Calculated properties

## Ta5Nb3Pt4 [No. 107]
HSE06 results
cell volume: 409.7 Å³
number of formula units Z: 2

## mercury(II) orthoborate (Hg3(BO3)2) [No. 167]
r2SCAN results
unit cell volume (hexagonal axes): 922.0 Å³
number of formula units Z: 6
volume per atom: 13.97 Å³

## Ag2MgGeS2Te2 [No. 42]
PET-OMat-S (machine-learned potential) results
unit-cell volume: 877.3 Å³
number of formula units Z: 4

## Mn2As3P5 [No. 1]
HISS results
volume of the conventional unit cell: 154.2 Å³
number of formula units Z: 1